DFT results

Q: What does HSE06 + spin-orbit coupling give for holes in Cs2KBiF6 in Fm-3m?
A: The Seebeck coefficient at 300 K and a carrier concentration of 1e+18 cm⁻³ is 731 μV K⁻¹, the Seebeck coefficient at 300 K and a carrier concentration of 1e+19 cm⁻³ is 532 μV K⁻¹, the Seebeck coefficient at 300 K and a carrier concentration of 1e+20 cm⁻³ is 335 μV K⁻¹ and the Seebeck coefficient at 300 K and a carrier concentration of 1e+21 cm⁻³ is 146 μV K⁻¹.

Q: What does r²SCAN + spin-orbit coupling give for holes in CaSr4O5 in #87?
A: The Seebeck coefficient at 300 K and a carrier concentration of 1e+18 cm⁻³ is 702 μV K⁻¹, the Seebeck coefficient at 300 K and a carrier concentration of 1e+19 cm⁻³ is 505 μV K⁻¹, the Seebeck coefficient at 300 K and a carrier concentration of 1e+20 cm⁻³ is 316 μV K⁻¹ and the Seebeck coefficient at 300 K and a carrier concentration of 1e+21 cm⁻³ is 166 μV K⁻¹.

Q: What does HSE06 + spin-orbit coupling give for holes in InTa(PO4)2 in C2/m?
A: The Seebeck coefficient at 300 K and a carrier concentration of 1e+18 cm⁻³ is 733 μV K⁻¹, the Seebeck coefficient at 300 K and a carrier concentration of 1e+19 cm⁻³ is 534 μV K⁻¹, the Seebeck coefficient at 300 K and a carrier concentration of 1e+20 cm⁻³ is 337 μV K⁻¹ and the Seebeck coefficient at 300 K and a carrier concentration of 1e+21 cm⁻³ is 148 μV K⁻¹.

Task: estimate the r²SCAN + spin-orbit coupling result for electrons in AgNbO3 in Cmcm.
Answer: Seebeck coefficient at 300 K and a carrier concentration of 1e+18 cm⁻³ -492 μV K⁻¹, Seebeck coefficient at 300 K and a carrier concentration of 1e+19 cm⁻³ -301 μV K⁻¹, Seebeck coefficient at 300 K and a carrier concentration of 1e+20 cm⁻³ -155 μV K⁻¹ and Seebeck coefficient at 300 K and a carrier concentration of 1e+21 cm⁻³ -63 μV K⁻¹

Q: What does r²SCAN + spin-orbit coupling give for electrons as charge carriers in AlBaGeF in #129 (remark: The undoped crystal's own electrons and holes change the coefficient by 10 μV/K or more up to 10²⁰ per cm³ at 300 K, up to 10²⁰ at 600 K and up to 10²⁰ at 900 K, and the second set's often at heavier doping and lower temperature too. Those values, of which some even have their sign reversed, hang on the overlap, and on giving electrons and holes the same relaxation time. r2SCAN can close a real gap. HSE06 gives these bands no gap)?
A: The Seebeck coefficient at 300 K and a carrier concentration of 1e+18 cm⁻³ is 19 μV K⁻¹, the Seebeck coefficient at 300 K and a carrier concentration of 1e+19 cm⁻³ is 18 μV K⁻¹, the Seebeck coefficient at 300 K and a carrier concentration of 1e+20 cm⁻³ is 10 μV K⁻¹ and the Seebeck coefficient at 300 K and a carrier concentration of 1e+21 cm⁻³ is -19 μV K⁻¹.

Task: estimate the r²SCAN + spin-orbit coupling result for electrons as charge carriers in AuLaBaO3 in #63.
Answer: Seebeck coefficient at 300 K and a carrier concentration of 1e+18 cm⁻³ -593 μV K⁻¹, Seebeck coefficient at 300 K and a carrier concentration of 1e+19 cm⁻³ -394 μV K⁻¹, Seebeck coefficient at 300 K and a carrier concentration of 1e+20 cm⁻³ -197 μV K⁻¹ and Seebeck coefficient at 300 K and a carrier concentration of 1e+21 cm⁻³ -35 μV K⁻¹

Task: estimate the r²SCAN + spin-orbit coupling result for holes in BaLiPO4 in #159.
Answer: Seebeck coefficient at 300 K and a carrier concentration of 1e+18 cm⁻³ 676 μV K⁻¹, Seebeck coefficient at 300 K and a carrier concentration of 1e+19 cm⁻³ 478 μV K⁻¹, Seebeck coefficient at 300 K and a carrier concentration of 1e+20 cm⁻³ 288 μV K⁻¹ and Seebeck coefficient at 300 K and a carrier concentration of 1e+21 cm⁻³ 128 μV K⁻¹

Task: estimate the HSE06 + spin-orbit coupling result for holes in LaP5 in P21/m.
Answer: Seebeck coefficient at 300 K and a carrier concentration of 1e+18 cm⁻³ 484 μV K⁻¹, Seebeck coefficient at 300 K and a carrier concentration of 1e+19 cm⁻³ 291 μV K⁻¹, Seebeck coefficient at 300 K and a carrier concentration of 1e+20 cm⁻³ 132 μV K⁻¹ and Seebeck coefficient at 300 K and a carrier concentration of 1e+21 cm⁻³ 35 μV K⁻¹

Task: estimate the r²SCAN + spin-orbit coupling result for electrons as charge carriers in half-Heusler BiPdHo (remark: The undoped crystal's own electrons and holes change the coefficient by 10 μV/K or more up to 10¹⁹ per cm³ at 300 K, up to 10²⁰ at 600 K and up to 10²⁰ at 900 K, and the second set's often at heavier doping and lower temperature too. Those values hang on the gap, and on giving electrons and holes the same relaxation time. In the DFT code and without spin-orbit coupling, HSE06 gives these bands a gap of 0.15 eV).
Answer: Seebeck coefficient at 300 K and a carrier concentration of 1e+18 cm⁻³ -61 μV K⁻¹, Seebeck coefficient at 300 K and a carrier concentration of 1e+19 cm⁻³ -202 μV K⁻¹, Seebeck coefficient at 300 K and a carrier concentration of 1e+20 cm⁻³ -194 μV K⁻¹ and Seebeck coefficient at 300 K and a carrier concentration of 1e+21 cm⁻³ -54 μV K⁻¹

Task: estimate the r²SCAN + spin-orbit coupling result for holes in As2SeS2 in #14 (remark: The undoped crystal's own electrons and holes change the coefficient by 10 μV/K or more up to 10¹⁸ per cm³ at 900 K, and the second set's often at heavier doping and lower temperature too. Those values hang on the gap, and on giving electrons and holes the same relaxation time. r2SCAN usually makes a gap too narrow. HSE06 gives these bands a gap of 1.80 eV).
Answer: Seebeck coefficient at 300 K and a carrier concentration of 1e+18 cm⁻³ 543 μV K⁻¹, Seebeck coefficient at 300 K and a carrier concentration of 1e+19 cm⁻³ 349 μV K⁻¹, Seebeck coefficient at 300 K and a carrier concentration of 1e+20 cm⁻³ 178 μV K⁻¹ and Seebeck coefficient at 300 K and a carrier concentration of 1e+21 cm⁻³ 54 μV K⁻¹

Q: What does HSE06 + spin-orbit coupling give for holes in Al17O21N3 in P1 (remark: The holes are so heavy that they may hop rather than move in bands, which the calculation assumes)?
A: The Seebeck coefficient at 300 K and a carrier concentration of 1e+18 cm⁻³ is 729 μV K⁻¹, the Seebeck coefficient at 300 K and a carrier concentration of 1e+19 cm⁻³ is 531 μV K⁻¹, the Seebeck coefficient at 300 K and a carrier concentration of 1e+20 cm⁻³ is 332 μV K⁻¹ and the Seebeck coefficient at 300 K and a carrier concentration of 1e+21 cm⁻³ is 132 μV K⁻¹.

Q: What does HSE06 + spin-orbit coupling give for holes in AuKSe in #63?
A: The Seebeck coefficient at 300 K and a carrier concentration of 1e+18 cm⁻³ is 491 μV K⁻¹, the Seebeck coefficient at 300 K and a carrier concentration of 1e+19 cm⁻³ is 296 μV K⁻¹, the Seebeck coefficient at 300 K and a carrier concentration of 1e+20 cm⁻³ is 130 μV K⁻¹ and the Seebeck coefficient at 300 K and a carrier concentration of 1e+21 cm⁻³ is 69 μV K⁻¹.

Q: What does r²SCAN + spin-orbit coupling give for holes in Ca2GaTaO6 in P21/c (remark: The holes are so heavy that they may hop rather than move in bands, which the calculation assumes)?
A: The Seebeck coefficient at 300 K and a carrier concentration of 1e+18 cm⁻³ is 762 μV K⁻¹, the Seebeck coefficient at 300 K and a carrier concentration of 1e+19 cm⁻³ is 564 μV K⁻¹, the Seebeck coefficient at 300 K and a carrier concentration of 1e+20 cm⁻³ is 367 μV K⁻¹ and the Seebeck coefficient at 300 K and a carrier concentration of 1e+21 cm⁻³ is 182 μV K⁻¹.

Task: estimate the r²SCAN + spin-orbit coupling result for holes in Ta2CdBa3O9 in #164.
Answer: Seebeck coefficient at 300 K and a carrier concentration of 1e+18 cm⁻³ 709 μV K⁻¹, Seebeck coefficient at 300 K and a carrier concentration of 1e+19 cm⁻³ 512 μV K⁻¹, Seebeck coefficient at 300 K and a carrier concentration of 1e+20 cm⁻³ 323 μV K⁻¹ and Seebeck coefficient at 300 K and a carrier concentration of 1e+21 cm⁻³ 161 μV K⁻¹

Q: What does r²SCAN + spin-orbit coupling give for electrons in InSbS3 in Pnma?
A: The Seebeck coefficient at 300 K and a carrier concentration of 1e+18 cm⁻³ is -458 μV K⁻¹, the Seebeck coefficient at 300 K and a carrier concentration of 1e+19 cm⁻³ is -263 μV K⁻¹, the Seebeck coefficient at 300 K and a carrier concentration of 1e+20 cm⁻³ is -96 μV K⁻¹ and the Seebeck coefficient at 300 K and a carrier concentration of 1e+21 cm⁻³ is -21 μV K⁻¹.

Q: What does HSE06 + spin-orbit coupling give for electrons as charge carriers in SnAsO4F in #62?
A: The Seebeck coefficient at 300 K and a carrier concentration of 1e+18 cm⁻³ is -369 μV K⁻¹, the Seebeck coefficient at 300 K and a carrier concentration of 1e+19 cm⁻³ is -182 μV K⁻¹ and the Seebeck coefficient at 300 K and a carrier concentration of 1e+20 cm⁻³ is -53 μV K⁻¹.

Task: estimate the HSE06 + spin-orbit coupling result for electrons in Cd8Te7Se in F-43m.
Answer: Seebeck coefficient at 300 K and a carrier concentration of 1e+18 cm⁻³ -211 μV K⁻¹ and Seebeck coefficient at 300 K and a carrier concentration of 1e+19 cm⁻³ -71 μV K⁻¹

Task: estimate the HSE06 + spin-orbit coupling result for electrons as charge carriers in La4SrON4 in #87.
Answer: Seebeck coefficient at 300 K and a carrier concentration of 1e+18 cm⁻³ -487 μV K⁻¹, Seebeck coefficient at 300 K and a carrier concentration of 1e+19 cm⁻³ -292 μV K⁻¹, Seebeck coefficient at 300 K and a carrier concentration of 1e+20 cm⁻³ -128 μV K⁻¹ and Seebeck coefficient at 300 K and a carrier concentration of 1e+21 cm⁻³ -33 μV K⁻¹

Q: What does HSE06 + spin-orbit coupling give for electrons as charge carriers in Ga2Cu2SeS3 in #5?
A: The Seebeck coefficient at 300 K and a carrier concentration of 1e+18 cm⁻³ is -274 μV K⁻¹, the Seebeck coefficient at 300 K and a carrier concentration of 1e+19 cm⁻³ is -107 μV K⁻¹ and the Seebeck coefficient at 300 K and a carrier concentration of 1e+20 cm⁻³ is -29 μV K⁻¹.